Calculated properties

compound	symmetry	case	method	remark	result
ScTi5N6	C2/m, #12	-	r2SCAN+DMFT at 600 K with no U on the anions	-	weight of the conductivity under 0.5 eV by DMFT, as a share of the bands' 93 %; daylight transmittance of a 10 nm film by DMFT 76.2 %; solar absorptance of a metal's flat surface by DMFT 31 %; absorption coefficient at 633 nm by DMFT 48.4 per μm; reflectance at 633 nm by DMFT 75 %; paramagnet's gap in DMFT's optics 0.0 eV
benitoite-type BaTiGe3O9	-	-	r2SCAN	-	bulk modulus 105 GPa
scheelite-type YVO4	I41/a, #88	Zr_Y center	r2SCAN with HSE06 band edges	further charges may be stable	transition level above valence band (+1/0) 3.37 eV; transition level below conduction band (+1/0) 1.03 eV
LaSiP2F	Pca21	-	HSE06	-	calculated least direct gap 1.30 eV
BaV(PO4)2	C2/m	at 300 K	r2SCAN+U	-	lattice thermal conductivity (a) 2.3 W/(m K); lattice thermal conductivity (b) 3.5 W/(m K); lattice thermal conductivity (c) 1.7 W/(m K)
InGaAl2O6	C2/c, #15	positive charge carriers (holes)	r2SCAN + spin-orbit coupling	-	Seebeck coefficient at 300 K (doping 1e+18 per cm³) 628 μV/K; Seebeck coefficient at 300 K (doping 1e+19 per cm³) 430 μV/K; Seebeck coefficient at 300 K (doping 1e+20 per cm³) 241 μV/K; Seebeck coefficient at 300 K (doping 1e+21 per cm³) 87 μV/K
Ag6AlF8	P-3m1, #164	-	r2SCAN	-	plasma frequency 2.36 eV; rms Fermi velocity 5.95 ×10⁵ m/s; resistivity times mean free path 52.5 ×10⁻¹⁶ Ω m²; lowest plasma frequency 1.54 eV; highest plasma frequency 2.68 eV; resistivity times mean free path along best axis 40.7 ×10⁻¹⁶ Ω m²
AgAl	P6/mmm, #191	lattice fixed to that of AgIn	LDA	doubtful	density of states within about 0.2 eV of the Fermi level 0.391 states/eV per atom
Mn5PdS8	F-43m, #216	-	r2SCAN	-	colour CIELAB (L*) 64; colour CIELAB (a*) 4; colour CIELAB (b*) -7; colour CIELAB (C*) 8
Gd3CuO6	P-1, #2	-	r2SCAN+U	-	formation energy -3.02 eV/atom
Ba5Nb3O3F20	P63/m, #176	-	r2SCAN	-	electrons per atom (filled shells, Ba 5p) 6.0; band centre from the valence band top (filled shells, Ba 5p) -8.68 eV; electrons per atom (filled shells, Nb 4d) 2.3; band centre from the valence band top (filled shells, Nb 4d) -2.90 eV; electrons per atom (filled shells, O 2p) 4.8; band centre from the valence band top (filled shells, O 2p) -0.47 eV
Na2HfCl4Br2	C2/m, #12	-	r2SCAN	-	volume 29.2 Å³/atom
R3m MoS2(0001) grown on Pm-3m TlBr(110)	-	-	r2SCAN+rVV10 with HSE06 band edges	-	valence offset (film less substrate) 0.01 eV
CrHPO3·2H2O	P212121, #19	-	r2SCAN+U and HSE06	-	elastic constant (C44) 17.0 GPa; elastic constant (C55) 23.3 GPa; elastic constant (C66) 26.7 GPa
CeNiSi	I41md, #109	-	r2SCAN	-	bulk modulus 96 GPa
V2Rh3	Immm, #71	-	r2SCAN	-	density of states within about 0.2 eV of the Fermi level 0.983 states/eV per atom
TaVMo2	Pmma, #51	-	r2SCAN	-	mean Bader charge (Ta) 0.52 e; mean Bader charge (V) 0.67 e; mean Bader charge (Mo) -0.60 e
Ti2Ta5	I4/mmm, #139	-	r2SCAN	-	mean Bader charge (Ti) 0.66 e; mean Bader charge (Ta) -0.27 e
Y2CoMnCSi2	Cm, #8	-2% [001] uniaxial strain	PBEsol	-	volume 14.9 Å³/atom
(10-10) hexagonal K2GeF6 surface	P63mc, #186	terminated by a half-occupied layer of K over F, from the bulk band edges	r2SCAN	-	surface ionization energy 8.03 eV
ZnAlON	Pmc21, #26	-	r2SCAN	-	elastic constant (C44) 48.4 GPa; elastic constant (C55) 70.2 GPa; elastic constant (C66) 75.2 GPa
GaAlAs2	P3m1, #156	+0.5% (0001) biaxial strain	PET-MAD-S 1.6 (machine-learned potential)	-	volume 23.1 Å³/atom
ScGeO	P4/nmm, #129	-	r2SCAN	-	volume 15.6 Å³/atom
AlGeO3	P-31m	carriers: both	HSE06	-	least vertical distance from the holes' band to the next, near its edge, in HSE06 0.97 eV
Y6AsTe5	C2/m, #12	-	r2SCAN+rVV10	-	width of hyperbolic range 0.00 eV; mean interband ε2 from 800 to 2500 nm 25
Mg4Nb6O19	I23, #197	-	r2SCAN+rVV10	-	formation energy -2.83 eV/atom
Mn2TaAl	Fm-3m, #225	-	r2SCAN	-	elastic constant (C11) 169 GPa; elastic constant (C12) 82.9 GPa; elastic constant (C44) 109 GPa
CaVF6	C2/m	-	r2SCAN+U	-	magnetisation 0.091 T
IrClF4	P21, #4	-	r2SCAN+rVV10 shifted to the HSE06 gap	-	refractive index at long wavelengths 2.04; electronic permittivity 4.15; refractive index at 589 nm 2.12; birefringence at long wavelengths 0.216; birefringence at 589 nm 0.252; onset of direct absorption at 1 per μm 1.64 eV
(110) Au8Ag3Ga2 surface	Cmmm, #65	13.9 Å thick film	r2SCAN	-	mean distance to the nearest neighbour 2.643 Å; distance between the film's outermost nuclei 12.15 Å; shortest distance between two atoms 2.487 Å
6H-CdI2	P-3m1	at 300 K	r2SCAN+rVV10	-	median free path (heat carriers) 11 nm; median speed (heat carriers) 1.3 km/s; median lifetime (heat carriers) 6.7 ps
LaYMo2N6	Pm, #6	-	PET-OMAD-S (machine-learned potential)	doubtful: the cell is unstable against strain in DFT	bulk modulus 105 GPa